Computed values

Within r2SCAN meta-GGA, TaNb5W4 (P4/mmm) is found to have a spectral extent of optical hyperbolicity of 0.00 eV and an average interband contribution to Im(ε) in the 800–2500 nm range of 27. GaN with an a-Sc$_{0.7}$Tm$_{0.3}$O$_{0.91}$N$_{0.39}$ overlayer was studied in r²SCAN with hybrid band edges (remark: a learned potential made the glass; 4f levels left out), where its VBO (semiconductor − the insulator) equals -0.63 eV.